We ran DFT-r2SCAN on orthorhombic ZrNiRhAu [Pmmm] and found that its theoretical band gap in the presence of spin-orbit coupling is 0.00 eV.

We ran DFT-r2SCAN on orthorhombic Hf2PdZnGe2 [Pmc2_1] and found that its lightness in the CIE L*a*b* color space is 76, its CIELAB a* (+ red, − green) is 1, its b* is 7 and its chroma in the CIE L*a*b* colour space is 7.

When rhombohedral RbLi2InCl6 [R-3] is calculated with mBEEF (remark: doubtful: it includes the strain energy of another functional's geometry), the ΔHf is -1.83 eV/atom.

When tetragonal LaYV2O8 [I-4m2] is calculated with DFT-r2SCAN, the elastic stiffness constant C11 is 220 GPa, the elastic stiffness constant C12 is 42.2 GPa, the elastic stiffness constant C13 is 81.7 GPa, the elastic stiffness constant C33 is 303 GPa, the elastic stiffness constant C44 is 41.9 GPa and the elastic stiffness constant C66 is 10.6 GPa.

When the (0001) surface of hcp Fe [P63/mmc] is calculated with DFT-r2SCAN, the E_surf is 2.32 J m-2. When Fe (Im-3m) is measured, the mean surface energy is 2.1 J/m² (generally measured just below the melting point).

When tetragonal BeZnGe2As4 [I-42m] is calculated with DFT-PBEsol, the lowest zone-center optical phonon frequency (negative if imaginary) is 78.26 cm^-1, the isotropic average of the lattice thermal conductivity tensor at 300 K is 26.71 W/(m K), the 300 K lattice thermal conductivity (LTC) transverse to the c axis is 28.05 W/(m K), the c-axis phonon thermal conductivity κph at T = 300 K is 24.01 W/(m K) and the κl,avg (300 K, no isotope scattering) is 27.96 W/(m K).

We ran r2SCAN+rVV10 shifted to the HSE06 gap on NH4Mg(HSO4)(SO4)·2H2O [P-1] and found that its refractive index at 34° from [001] at a wavelength of 589 nm is 1.54, its refractive index at 589 nm in a direction 52° from the b axis is 1.54 and its n (λ = 589 nm, E at 30° to a) is 1.56.

We ran r2SCAN+rVV10 on BiCdI [P21/m] and found that its ΔHf is -0.31 eV/atom.